Calculated properties

GGA-PBEsol gives rhombohedral B$_{5}$As$_{2}$P$_{3}$ (R3m) a bulk modulus of 157 GPa.
r²SCAN gives rhombohedral yttrium sulfide (Y$_{2}$S$_{3}$) (R$\bar{3}$c) a bulk modulus of 76 GPa.
PET-OMAD-S+D3(BJ) (machine-learned potential) gives monoclinic Ba$_{3}$Mg$_{2}$As$_{4}$ (C2/m) a bulk modulus of 45 GPa.
PET-MAD-S 1.6 (machine-learned potential) predicts that ZnSnGePAs (P1) has a bulk modulus of 61 GPa.
r²SCAN gives tetragonal ZnSbAsO$_{6}$ (P4$_{2}$nm) a bulk modulus of 207 GPa.
r2SCAN+rVV10 gives Mg4TeSe3 (R3m) a bulk modulus of 47 GPa.
r²SCAN predicts that monoclinic Ni$_{4}$Ge$_{3}$Si (P2$_{1}$/m) has a bulk modulus of 156 GPa.
r2SCAN+rVV10 predicts that 3R-LiTiS2 (R-3m) has a bulk modulus of 64 GPa.